Calculated properties

HSE03 run on Ti₄RuAg (space group P4/mmm) finished: cell volume = 97.21 Å³, number of atoms in the cell = 6
rVV10 run on MgGe2SiO5 (space group P3m1) finished: unit-cell volume = 121.2 Å³, number of formula units Z = 1, volume per atom = 13.47 Å³
DFT (r2SCAN) run on SbGa₄PAs₄ (space group R3m) finished: unit cell volume (hexagonal axes) = 727.6 Å³, number of formula units Z = 3
DFT (r2SCAN) run on MnNiGe (space group P6₃/mmc) (remark: doubtful) finished: unit cell volume = 78.46 Å³, number of atoms in the cell = 6, volume per atom = 13.08 Å³
PET-MAD-S 1.6 (machine-learned potential) run on SiO₂ (space group C222₁) finished: volume of the unit cell = 355.9 Å³, number of atoms in the cell = 24
DFT (r2SCAN) run on La₂CuTiO₆ (space group P2₁/c) finished: unit cell volume = 246.4 Å³, number of atoms in the cell = 20, volume per atom = 12.32 Å³
DFT-PBEsol run on BeSiSb₂ (space group Aem2) finished: volume of the conventional unit cell (32 atoms) = 777.7 Å³
SG4 run on Mg₂NaInSe₄ (space group Cm) finished: volume of the conventional unit cell = 434.0 Å³, number of formula units Z = 2
DFT (r2SCAN) run on CaGa3N3 (space group R3m) finished: cell volume V (hexagonal axes) = 267.1 Å³, number of formula units Z = 3, volume per atom = 12.72 Å³
DFT (r2SCAN) run on Sn₂Ge₃Se₃Te₂ (space group R3̄m) finished: volume of the unit cell (hexagonal axes) = 778.3 Å³, number of formula units Z = 3
r2SCAN+rVV10 run on In2GeSe4 (space group I222) finished: unit cell volume = 405.6 Å³, number of atoms in the cell = 14
PET-OMat-S (machine-learned potential) run on Ir₂Ni₂SiGe (space group P3m1) finished: unit cell volume = 78.08 Å³, number of atoms in the cell = 6, volume per atom = 13.01 Å³
DFT-PBE run on full-Heusler LiPd₂Ge finished: unit cell volume = 224.6 Å³, number of atoms in the cell = 16
DFT-PBE run on LuAlO₃ (space group I4/mcm) finished: cell volume V = 198.0 Å³, number of atoms in the cell = 20
EAM (force field) run on Co₃PdNi₃ (space group I4mm) finished: cell volume (14 atoms) = 163.0 Å³
DFT-PBEsol run on Cd2Zn2SeS3 (space group Fmm2) finished: unit cell volume (32 atoms) = 725.1 Å³